First-principles data

With PET-OMat-S (machine-learned potential), we obtain for CuHg2GaTe2S2 in C2 a volume of the conventional unit cell of 436.3 Å³ and a number of atoms in the cell of 16.

With r²SCAN+rVV10, we obtain for TlBS2 in R-3m a volume of the conventional unit cell (hexagonal axes, 72 atoms) of 1476 Å³.

With PET-OMat-S (machine-learned potential), we obtain for La2CdPb in Amm2 a volume of the conventional unit cell (8 atoms) of 266.6 Å³.

With r2SCAN, we obtain for LiCa3Ag2Pb3 in P-6m2 a volume of the conventional unit cell (Z = 1) of 232.2 Å³ and a volume per atom of 25.80 Å³.

Calculations on VTi3C4 in I4/mmm with PBEsol yield a volume of the conventional unit cell of 153.1 Å³ and a number of formula units Z of 2.

Calculations on BeCdZn2Te4 in R3m with PBEsol+U yield a volume of the conventional unit cell (hexagonal axes, 24 atoms) of 664.4 Å³ and a volume per atom of 27.68 Å³.

With PET-OMat-S (machine-learned potential), we obtain for TiNi3 in I4/mmm a volume of the conventional unit cell of 93.85 Å³ and a number of atoms in the cell of 8.

With LDA, we obtain for LiBiTi2O6 in R3 a volume of the conventional unit cell (hexagonal axes) of 328.5 Å³ and a number of formula units Z of 3.

With r2SCAN, we obtain for Sc2GeN2 in P4/nmm a volume of the conventional unit cell (Z = 2) of 137.4 Å³ and a volume per atom of 13.74 Å³.

With optB86b-vdW, we obtain for tetragonal Mn2B in I4/mcm a volume of the conventional unit cell of 104.5 Å³ and a number of formula units Z of 4.

With PET-OMat-S (machine-learned potential), we obtain for SrNiZnAl2 in I4mm a volume of the conventional unit cell of 194.6 Å³ and a number of formula units Z of 2.

Calculations on RbLi2SeCl in I4mm with PET-OMAD-S (machine-learned potential) yield a volume of the conventional unit cell of 235.6 Å³, a number of formula units Z of 2 and a volume per atom of 23.56 Å³.

Calculations on Mo2GaC MAX phase in P63/mmc with r2SCAN yield a volume of the conventional unit cell of 106.2 Å³, a number of atoms in the cell of 8 and a volume per atom of 13.27 Å³.

With PBEsol, we obtain for CrVN2 in I4mm a volume of the conventional unit cell of 80.05 Å³ and a number of formula units Z of 2.

With PBE, we obtain for fluorite-type LaH2 in Fm-3m a volume of the conventional unit cell (Z = 4) of 181.4 Å³ and a volume per atom of 15.12 Å³.

With r²SCAN+rVV10+SOC, we obtain for CuGaTeS in Cc a volume of the conventional unit cell of 356.9 Å³ and a number of formula units Z of 4.

Calculations on Ta4Cr in R-3m with HSE06 yield a volume of the conventional unit cell (hexagonal axes) of 251.4 Å³ and a number of formula units Z of 3.

Calculations on Mo2Ru in Cmme with HISS yield a volume of the conventional unit cell of 176.6 Å³ and a number of formula units Z of 4.

With r2SCAN, we obtain for Cs4CaPb3F12 in Im-3m a volume of the conventional unit cell of 861.2 Å³ and a number of atoms in the cell of 40.

Calculations on Ga4Al4Te3SeS4 in P3m1 with rev-vdW-DF2 yield a volume of the conventional unit cell (16 atoms) of 408.9 Å³.

With CHGNet 0.3.0 (machine-learned potential), we obtain for CdHgZnS3 in P3m1 a volume of the conventional unit cell of 146.4 Å³ and a number of atoms in the cell of 6.

Calculations on HfSSe in P3m1 with PET-OMAD-S+D3(BJ) (machine-learned potential) yield a volume of the conventional unit cell of 64.20 Å³ and a number of atoms in the cell of 3.

With r²SCAN+rVV10, we obtain for CsTa7Mo6N18 in P-62m a volume of the conventional unit cell (Z = 1) of 401.3 Å³.

With HSE06, we obtain for Li6S2Se in I4/mmm a volume of the conventional unit cell (Z = 2) of 288.5 Å³.